Simulation summary

- Ta6PdAu (Pm-3): DFT (r2SCAN) interband ε2 (0.5 eV) 79, interband ε2 (0.75 eV) 63, interband ε2 (1 eV) 66, interband ε2 (1.25 eV) 46, interband ε2 (1.5 eV) 38, interband ε2 (2 eV) 30
- VCo3Si5 (I-4m2), Pd-for-Co substitution (Pd_Co) (next to 8 Si), substituted fraction x = 1/12: r²SCAN+rVV10 density of states within about 0.4 eV of the Fermi level 0.286 states/eV per atom
- barium aluminum tantalate (Fm-3m), at a pressure of 10 GPa: DFT (PBEsol) volume 11.9 Å³/atom
- CPO-27-Cu (C8H2Cu2O6): r²SCAN+rVV10 elastic constant (C15) 0.3 GPa